First-principles data

Pb3S2Se (P-3m1) by HSE06 -> formation energy -0.6 eV/atom
GaK3O3 (C2/m) by r2SCAN -> formation energy -1.8 eV/atom
CdI3Na (C2/m) by rVV10 -> formation energy -1.1 eV/atom
BaMn2P2 (I4/mmm) by r2SCAN -> formation energy -1.1 eV/atom